Calculated properties

Task: estimate the GGA-PBEsol result for MgCd3SeTe3 (Pm, No. 6).
Answer: unit cell volume 258.8 Å³ and number of formula units Z 1

Q: What does GGA-PBE give for CoPdNi intermetallic (P3m1, No. 156)?
A: The unit cell volume (3 atoms) is 37.77 Å³ and the volume per atom is 12.59 Å³.